DFT results

Task: estimate the r²SCAN+U shifted to the HSE06 gap result for KV6O11 (P21).
Answer: theoretical absorption onset energy minus bandgap 0.06 eV, absorption threshold for vertical transitions at α = 10 μm⁻¹ 1.73 eV, direct contribution to the absorption coefficient at 589 nm 31 per μm and maximum theoretical PV efficiency for a 0.5-micrometer-thick absorber (direct absorption only) 28.7 %

Q: What does HSE06 give for Mn2SiO5 (Pnnm)?
A: The theoretical Eg (direct) is 2.89 eV.

Q: What does r2SCAN give for a H interstitial defect paired with Zn replacing Cu (H_i–Zn_Cu) in cuprite (Cu2O) (remark: the host may rearrange around H_i(-1))?
A: The binding energy of the complex (energy released on pairing) for (Zn_Cu-H_i)^{-} formed from Zn_Cu^{0} + H_i^{-} is 0.67 eV.

Task: estimate the r2SCAN result for Ca3Pd3Sn (Cmcm).
Answer: Fermi-level density of states 0.51 per eV per atom

Task: estimate the PBEsol result for Cs4IrS4 (C2/m) (+3% uniaxial strain along [100], other dimensions held) (remark: not the ground state).
Answer: maximum spin magnetic moment on a single atom 1.244 μB, strain-induced change in total energy 3.032 meV per atom and axial stress under uniaxial loading (tensile positive) 0.905 GPa

Q: What does r2SCAN give for V2IrPd (P4/mmm)?
A: The shear modulus μ is 110 GPa, the E-modulus is 282 GPa, the Poisson's ratio is 0.28, the density ρ is 11.9 g/cm3, the bulk modulus of elasticity is 213 GPa and the universal elastic anisotropy (AU) is 0.81.

Task: estimate the r²SCAN+rVV10 result for RbGd2AgS4 (Cmcm).
Answer: Rb-site Vzz 1.21 ×10²¹ V/m², asymmetry parameter η of the Rb EFG tensor 0.67, absolute value of the nuclear quadrupole coupling constant of rubidium 3.90 MHz, highest Rb NQR frequency 2.09 MHz, Ag-site Vzz -3.85 ×10²¹ V/m² and asymmetry parameter η of the Ag EFG tensor 0.55

Q: What does r²SCAN+rVV10 with HSE06 band edges give for interstitial Pb in Pb2Ti3O8 (C2/m) (in the growth that favours it most) (remark: further charges may be stable)?
A: The ΔHf (EF = E_VBM + Eg/2) is 2.05 eV.

Q: What does PBEsol give for Pd4Au (Immm)?
A: The elastic Debye temperature θD is 254.4 K.

Task: estimate the r²SCAN+U result for BiWO4 (C2/m).
Answer: shear modulus μ 66 GPa and E-modulus 165 GPa

Task: estimate the r2SCAN result for Sc4Rh3Al16 (P4/mmm).
Answer: interband imaginary permittivity ε″ at 0.5 eV 42, interband imaginary permittivity ε″ at 0.75 eV 35, interband imaginary permittivity ε″ at 1 eV 35, interband imaginary permittivity ε″ at 1.25 eV 31, interband imaginary permittivity ε″ at 1.5 eV 30 and interband imaginary permittivity ε″ at 2 eV 24

Q: What does r2SCAN give for ordered Rb0.2K0.8H (C2/m)?
A: The theoretical bandgap energy is 3.72 eV.

Task: estimate the r²SCAN+U result for CdIn2UCl8 (P2/m).
Answer: magnetic moment per atom 0.17 μB per atom

Q: What does GW (G0W0 from r²SCAN) give for BSe (R3m)?
A: The theoretical bandgap energy is 2.92 eV.

Task: estimate the PET-OMAD-S (machine-learned potential) result for ordered In0.75Ga0.25Te0.75Se0.25 (Cm).
Answer: minimum optical phonon frequency ω_min at the Γ point (imaginary modes negative) 53.34 1/cm

Q: What does r²SCAN+D3(BJ) give for ordered Ta0.5Nb0.5I3Br (C2) (-0.75% uniaxial strain along [010]) (remark: doubtful)?
A: The directionally averaged hole effective mass (harmonic mean) is 0.716 m_e.

Q: What does r²SCAN+rVV10 give for a (001)-oriented surface of alpha-GeSe (Pnma) (top layer Ge, then Se)?
A: The direction-averaged surface stress (tensile positive) is 0.4 N/m.

Task: estimate the r2SCAN result for Ga2AlAsSb2 (Imm2) (on the lattice of Ga2AlPSb2).
Answer: average nearest-neighbor distance ⟨dNN⟩ 2.497 Å and average of the 4 shortest interatomic distances from the As site 2.454 Å

Q: What does r²SCAN+U give for CaFeP2O7 (P-1)?
A: The m*_DOS (electrons) is 26 m_e, the Nc at room temperature is 3.3e+21 per cm³, the separation between the lowest conduction band and the next one of the same spin is 0.05 eV, the mdh* is 20 m_e, the valence band effective density of states Nv at room temperature is 2.2e+21 per cm³ and the splitting between the top valence band and the next same-spin band is 0.18 eV.

Q: What does r2SCAN give for amorphous Hf86Al14 oxynitride with 15% N (remark: a learned potential made the glass)?
A: The static dielectric constant ε0 is 20.2.

Task: estimate the r²SCAN+U+rVV10 result for NpTiI6 (P-31m).
Answer: density ρ 5.22 g/cm3 and formation energy with SOC -1.085 eV atom⁻¹

Task: estimate the HSE06 result for FeV2O6 (P42nm).
Answer: largest sphere-integrated Fe moment magnitude 3.98 μB and largest sphere-integrated V moment magnitude 0.80 μB

Q: What does r2SCAN give for Ni6IrPt (P4/mmm)?
A: The atomic volume is 11.8 A^3/atom.

Q: What does PBEsol give for CsClF (I4/mmm)?
A: The bulk modulus is 20 GPa.